Simulation summary

| crystal | space group | system | theory | remark | result |
|---|---|---|---|---|---|
| cubic Al5Bi3O12 | Ia-3d | Pb dopant on a Bi site (Pb_Bi) | DD-RSH-CAM | further charges may be stable | transition level above valence band (+1/-1) 1.62 eV; transition level below conduction band (+1/-1) 3.57 eV |
| 2H delafossite AgCoO2 | - | N dopant on an O site (N_O) | HSE06 | - | transition level above valence band (0/-1) 1.06 eV; transition level below conduction band (0/-1) 1.70 eV |
| β-SSn | Cmcm | native Sn interstitial (Sn_i) | HSE06 | further charges may be stable; By its imaginary polar vibration the perfect crystal would distort at 0 K, and these numbers are for the undistorted form | transition level above valence band (+2/+1) 0.56 eV; transition level below conduction band (+2/+1) 0.00 eV; transition level above valence band (+1/0) 0.56 eV; transition level below conduction band (+1/0) 0.00 eV |
| orthorhombic BaN8Si6 | Imm2 | vacant Si site (Va_Si), 4d site at (0, 0.37, 0.48) | HSE06 | - | transition level above valence band (+4/+2) 0.43 eV; transition level below conduction band (+4/+2) 4.08 eV; transition level above valence band (+2/+1) 0.78 eV; transition level below conduction band (+2/+1) 3.73 eV; transition level above valence band (-1/-2) 1.78 eV; transition level below conduction band (-1/-2) 2.73 eV |